{"compound": "cesium uranium sulfide Cs2US4", "space_group": "I4/mmm", "method": "GAM", "volume of the conventional unit cell [Å³]": 487.2, "number of formula units Z": 2}
{"compound": "Mg-Pd-Sn compound Mg2Pd3Sn", "space_group": "P-3m1", "method": "r²SCAN+SOC", "unit-cell volume (Z = 1) [Å³]": 98.30}
{"compound": "barium aluminum uranium oxide Ba2AlUO6", "space_group": "Fm-3m", "method": "r²SCAN+U", "volume of the unit cell [Å³]": 558.4, "number of atoms in the cell": 40}
{"compound": "Co-Pt-Cu compound Co3Pt3Cu", "space_group": "Cm", "method": "EAM (force field)", "cell volume V [Å³]": 175.8, "number of formula units Z": 2}
{"compound": "nickel bismuth iodide NiBi6I", "space_group": "C2/m", "method": "r²SCAN+rVV10", "cell volume V [Å³]": 1074, "number of atoms in the cell": 32, "volume per atom [Å³]": 33.56}
{"compound": "Ca2CoNi3", "space_group": "C2/m", "method": "SevenNet-0 (machine-learned potential)", "cell volume (12 atoms) [Å³]": 185.7}
{"compound": "Ca2SnGeS4", "space_group": "P2/m", "method": "B3LYP", "volume of the conventional unit cell [Å³]": 193.1, "number of atoms in the cell": 8}
{"compound": "Ba3N2OZn", "space_group": "P4/mmm", "method": "HSE06", "volume of the conventional unit cell [Å³]": 154.3, "number of formula units Z": 1, "volume per atom [Å³]": 22.05}
{"compound": "Ba2CrMn2O2P2", "space_group": "I4/mmm", "method": "r2SCAN", "conventional cell volume (18 atoms) [Å³]": 333.4, "volume per atom [Å³]": 18.52}
{"compound": "In2MgSe2Te2", "space_group": "C2", "method": "r2SCAN", "cell volume V (14 atoms) [Å³]": 456.4, "volume per atom [Å³]": 32.60}
{"compound": "lithium copper iodide LiCuI2", "space_group": "I-42d", "method": "r2SCAN", "conventional cell volume (16 atoms) [Å³]": 478.6, "volume per atom [Å³]": 29.91}
{"compound": "Ag-Au-Ga compound Ag2AuGa8", "space_group": "C2/m", "method": "r2SCAN", "cell volume [Å³]": 408.1, "number of formula units Z": 2}
{"compound": "Al2Te3", "space_group": "Imm2", "method": "AM05", "cell volume V (10 atoms) [Å³]": 323.7}
{"compound": "Zr2BeC2", "space_group": "R3m", "method": "r2SCAN", "conventional cell volume (hexagonal axes) [Å³]": 172.7, "number of atoms in the cell": 15}
{"compound": "TiV15O24", "space_group": "P1", "method": "r²SCAN+U", "volume of the conventional unit cell [Å³]": 406.8, "number of atoms in the cell": 40, "volume per atom [Å³]": 10.17}
{"compound": "strontium rhenium oxide SrReO3", "space_group": "Cmc2_1", "method": "r2SCAN", "unit cell volume (Z = 16) [Å³]": 1048, "volume per atom [Å³]": 13.10}
{"compound": "Ga4SSe2Te3", "space_group": "Cm", "method": "PET-OMat-S (machine-learned potential)", "volume of the unit cell (20 atoms) [Å³]": 665.3, "volume per atom [Å³]": 33.26}
{"compound": "C-type O3Y2", "method": "RPBE", "conventional cell volume (Z = 16) [Å³]": 1240}
{"compound": "L12 Ir3Ta", "method": "PET-OMAD-S (machine-learned potential)", "cell volume [Å³]": 58.51, "number of formula units Z": 1}
{"compound": "lithium manganese tin sulfide Li2MnSnS4", "space_group": "Pc", "method": "r2SCAN", "volume of the conventional unit cell (Z = 2) [Å³]": 353.9, "volume per atom [Å³]": 22.12}
{"compound": "magnesium cobalt nitride MgCoN", "space_group": "P-6m2", "method": "r2SCAN", "volume of the conventional unit cell (Z = 1) [Å³]": 41.49, "volume per atom [Å³]": 13.83}
{"compound": "titanium niobium germanide Ti3Nb7Ge6", "space_group": "P-62m", "method": "r2SCAN", "unit cell volume [Å³]": 269.4, "number of atoms in the cell": 16}
{"compound": "GeS4Sc6Sn", "space_group": "C2/m", "method": "PBEsol", "unit-cell volume (24 atoms) [Å³]": 446.6}
{"compound": "RuRhAl2", "space_group": "P4/mmm", "method": "PBE", "volume of the conventional unit cell (Z = 1) [Å³]": 54.01}